Simulation summary

- KYGeS4 [P2_1, no. 4], temp. 600 K: r2SCAN+rVV10 50% quantile of the κL-weighted phonon frequency distribution 37 1/cm, 90% quantile of the κL-weighted phonon frequency distribution 155 1/cm
- Zn5Se4S [R3m], at 300 K: r2SCAN 50% quantile of the κL-weighted phonon frequency distribution 41 1/cm, 90% quantile of the κL-weighted phonon frequency distribution 89 1/cm